DFT results

Compound	Space group	Case	Theory	Result
TiSc₈	I4/mmm	-	r2SCAN	calculated density 3.10 g/cm³
H₃P₇O₉	P1	nonmagnetic calculation	r2SCAN	calculated density 1.62 g/cm³; cohesion energy 4.40 eV/atom
Pd5B	P21/c	-	r2SCAN	calculated density 10.86 g/cm³; decomposition energy ΔEd (compound minus competing phases) -3 meV per atom; cohesion energy 4.68 eV/atom; density of states at the Fermi energy 0.31 per eV per atom
SnHg₂SiP₄	I4̄	-	r2SCAN	calculated density 6.00 g/cm³; decomposition energy ΔEd (compound minus competing phases) 16 meV per atom; cohesion energy 2.86 eV/atom